Simulation summary

With HSE06, we obtain for In₄Al₃Sb₇ [R3m] (+1.5% equibiaxial strain in (0001)) a lattice strain perpendicular to the (0001) planes of -0.775 %.
With rVV10, we obtain for C₁₀H₈N₆ [P2₁/c] (+2.25% shear deformation between [100] and [010]) a total energy per atom referenced to zero strain of 0.124 meV atom⁻¹ and a shear stress τ of 0.185 GPa.
With r²SCAN, we obtain for FeCo₄ [I4/m] a mean atomic volume of 11 A^3/atom.
With PET-OMat-S (machine-learned potential), we obtain for Hf₂VTa₆C₆ [Immm] a transverse elastic wave velocity in the polycrystal of 2.958 km/s and a Debye temperature derived from elastic moduli of 414.2 K.
Calculations on Ta₂CTe₂ [P3̄m1] with rev-vdW-DF2 yield a mean atomic volume of 20 A^3/atom.
With PBEsol, we obtain for Cd₂Hg₄STe₅ [P3m1] a Voigt–Reuss–Hill shear modulus of 13.76 GPa, an aggregate Young's modulus Y (VRH) of 37.31 GPa, a stiffness matrix element C11 of 65.39 GPa, a stiffness matrix element C12 of 33.57 GPa, a stiffness matrix element C13 of 29.49 GPa and a stiffness matrix element C33 of 72.36 GPa.
With r2SCAN+U, we obtain for Mg2CoTa2O8 [C2/c] a modulus of rigidity of 70 GPa and an E-modulus of 183 GPa.
With r2SCAN+rVV10, we obtain for Y₅BiSb₄ [R3̄m] (remark: metallic, and in good metals electrons carry most of the heat) a bulk modulus divided by modulus of rigidity of 1.61, a longitudinal sound velocity of 4.31 km/s, a S-wave velocity V_S of 2.51 km/s, an average sound velocity of 2.79 km/s, a Θ_D of 267 K and a minimal lattice thermal conductivity (k_min) of 0.54 W/(m K).
With r2SCAN+rVV10, we obtain for Y₄Sb₃Te [Pmmm] (remark: metallic, and in good metals electrons carry most of the heat) an electronic thermal conductivity at 300 K from the Wiedemann–Franz law (r2SCAN) of 36 W/(m K), a bulk modulus divided by modulus of rigidity of 1.60, a longitudinal sound velocity of 4.52 km/s, a S-wave velocity V_S of 2.64 km/s, an average sound velocity of 2.93 km/s, a Θ_D of 282 K and a minimal lattice thermal conductivity (k_min) of 0.57 W/(m K).
Calculations on the (100) surface of SrAu2ZnSn [I-4m2] (4.4 Å film) with r²SCAN yield a WF of 3.7 eV.
With SOGGA, we obtain for Sc₅TiIn₆(001) surface [Immm] (t_film = 19.9 Å) a WF of 3.8 eV.
Calculations on CaZn4Ge2 [P2/m] with r²SCAN yield a modulus of the germanium nuclear quadrupole coupling e²Qq/h of 45.8 MHz and a highest zero-field quadrupole resonance frequency of the Ge nuclei of 7.62 MHz.
With BEEF-vdW, we obtain for Ni substituting for Al in YbAl2 [Fd-3m] (1 in 16) an average DOS within approximately ±0.4 eV of the Fermi level of 0.471 states/eV per atom.
Calculations on Sr2MnO3F [P4/nmm] with r2SCAN+U yield a mean onsite force constant of the strontium atoms of 122 N/m, a mean onsite force constant of the manganese atoms of 335 N/m, a mean onsite force constant of the oxygen atoms of 165 N/m and a mean onsite force constant of the fluorine atoms of 44 N/m.
Calculations on I4/mmm TiGa3(001) on F-43m ZnS(100) with r2SCAN+rVV10 yield a shortest interatomic distance across the interface of 2.60 Å and an interfacial dipole of 0.0378 eV.
Calculations on Ca₃Ag₂Al₇ [R3̄m] with r²SCAN yield an enthalpy of formation of -0.3 eV per atom.